Task: estimate the r²SCAN result for monoclinic Sn3PtSr2 [Cm].
Answer: Fermi-level DOS including spin-orbit effects 0.30 per eV per atom

Task: estimate the r2SCAN+rVV10 result for rhombohedral InCuTe2 [R3m].
Answer: Fermi-level DOS including spin-orbit effects 0.08 per eV per atom

Task: estimate the r²SCAN result for orthorhombic BiMnAs2O8 [Imm2].
Answer: Fermi-level DOS including spin-orbit effects 0.25 per eV per atom

Q: What does r²SCAN give for Ni9In2Sb [P4/mmm]?
A: The Fermi-level DOS including spin-orbit effects is 0.57 per eV per atom.